Computed values

Compound & Space group & Method & Result \\
\hline
V12Ge3As & Fm-3, no. 202 & PBEsol & volume of the conventional unit cell 836.1 Å³; number of formula units Z 4; volume per atom 13.06 Å³ \\
Zn5In4As4Te5 & Imm2, no. 44 & r²SCAN+rVV10 & volume of the conventional unit cell (Z = 2) 1012 Å³ \\
NaCdIrH6 & F-43m & r²SCAN & volume of the conventional unit cell 335.5 Å³; number of atoms in the cell 36 \\
Mg2Zn3O5 & I4/mmm, no. 139 & r²SCAN & volume of the conventional unit cell 191.6 Å³; number of formula units Z 2; volume per atom 9.581 Å³ \\
MgNi5As4 & P41 & r²SCAN+rVV10 & volume of the conventional unit cell (Z = 8) 1134 Å³ \\
PdSeS & Pca2_1, no. 29 & PBEsol & volume of the conventional unit cell (Z = 4) 237.6 Å³; volume per atom 19.80 Å³ \\
KLiSc2Te4 & Cmcm, no. 63 & r²SCAN+rVV10 & volume of the conventional unit cell 919.7 Å³; number of formula units Z 4 \\
silver indium telluride & Pmn2_1, no. 31 & HSE06 & volume of the conventional unit cell (8 atoms) 276.2 Å³; volume per atom 34.53 Å³ \\